DFT results

Calculations on CaNi2Sn (space group R-3m) with DFT-r2SCAN yield a calculated band gap with spin-orbit coupling of 0.00 eV. Calculations on Cs2YPaS4 (space group P2/m) with r²SCAN+rVV10 yield a calculated band gap with spin-orbit coupling of 0.00 eV.